{"formula": "trigonal BaCu2GeS4", "sg": "P3_121, no. 152", "xc": "r²SCAN", "largest shear thickness coupling k2 [%]": 0.2, "largest clamped film e31f [C/m²]": 0.11, "largest harvesting figure [GPa]": 0.14}
{"formula": "triclinic TaV2O6", "sg": "P1, no. 1", "xc": "r2SCAN+U and HSE06", "largest shear thickness coupling k2 [%]": 7.7, "largest clamped film e31f [C/m²]": 1.04, "largest harvesting figure [GPa]": 5.5}
{"formula": "monoclinic tellurium disulfide", "sg": "C2, no. 5", "xc": "r2SCAN+rVV10 and r2SCAN", "largest shear thickness coupling k2 [%]": 38.1, "largest clamped film e31f [C/m²]": 1.10, "largest harvesting figure [GPa]": 9.6}
{"formula": "MnFeV4O12", "sg": "C2", "xc": "r2SCAN+U and HSE06", "largest shear thickness coupling k2 [%]": 0.4, "largest clamped film e31f [C/m²]": 0.17, "largest harvesting figure [GPa]": 0.38}
{"formula": "hexagonal RbPbIO6", "sg": "P6_322, no. 182", "xc": "r²SCAN", "largest shear thickness coupling k2 [%]": 0.0, "largest clamped film e31f [C/m²]": 0.00, "largest harvesting figure [GPa]": 0}
{"formula": "YScO2S", "sg": "P4mm", "xc": "r²SCAN", "largest shear thickness coupling k2 [%]": 1.3, "largest clamped film e31f [C/m²]": 0.20, "largest harvesting figure [GPa]": 0.31}
{"formula": "tetragonal YBi(PO4)2", "sg": "I-4m2, no. 119", "xc": "r²SCAN", "largest shear thickness coupling k2 [%]": 3.5, "largest clamped film e31f [C/m²]": 0.68, "largest harvesting figure [GPa]": 3.8}
{"formula": "triclinic CdC7H2O6·3H2O", "sg": "P1, no. 1", "xc": "r²SCAN", "largest shear thickness coupling k2 [%]": 8.7, "largest clamped film e31f [C/m²]": 0.72, "largest harvesting figure [GPa]": 8.3}
{"formula": "CaAg2GeS4", "sg": "I222", "xc": "r²SCAN", "largest shear thickness coupling k2 [%]": 22.3, "largest clamped film e31f [C/m²]": 0.98, "largest harvesting figure [GPa]": 6.3}
{"formula": "PtSnSe", "sg": "P213", "xc": "r²SCAN", "largest shear thickness coupling k2 [%]": 0.0, "largest clamped film e31f [C/m²]": 0.06, "largest harvesting figure [GPa]": 0.01}
{"formula": "triclinic MgNb4O10", "sg": "P1, no. 1", "xc": "r²SCAN", "largest shear thickness coupling k2 [%]": 2.0, "largest clamped film e31f [C/m²]": 0.96, "largest harvesting figure [GPa]": 5.0}
{"formula": "triclinic Zr9VO20", "sg": "P1, no. 1", "xc": "r2SCAN+U and HSE06", "largest shear thickness coupling k2 [%]": 2.5, "largest clamped film e31f [C/m²]": 0.63, "largest harvesting figure [GPa]": 2.7}
{"formula": "HfZr3O8", "sg": "P1", "xc": "r²SCAN", "largest shear thickness coupling k2 [%]": 2.4, "largest clamped film e31f [C/m²]": 1.58, "largest harvesting figure [GPa]": 10.7}
{"formula": "rhombohedral NiFeO3", "sg": "R3, no. 146", "xc": "r2SCAN+U and HSE06", "largest shear thickness coupling k2 [%]": 1.0, "largest clamped film e31f [C/m²]": 0.60, "largest harvesting figure [GPa]": 2.4}
{"formula": "rhombohedral MgIn2SnO6", "sg": "R3, no. 146", "xc": "r²SCAN", "largest shear thickness coupling k2 [%]": 0.7, "largest clamped film e31f [C/m²]": 0.30, "largest harvesting figure [GPa]": 0.95}
{"formula": "langasite-type Ba3Zn3(TeO6)(PO4)2", "xc": "r²SCAN", "largest shear thickness coupling k2 [%]": 6.4, "largest clamped film e31f [C/m²]": 0.66, "largest harvesting figure [GPa]": 4.5}
{"formula": "cubic BiRhTe", "sg": "P2_13, no. 198", "xc": "r²SCAN", "largest shear thickness coupling k2 [%]": 0.4, "largest clamped film e31f [C/m²]": 0.33, "largest harvesting figure [GPa]": 0.3}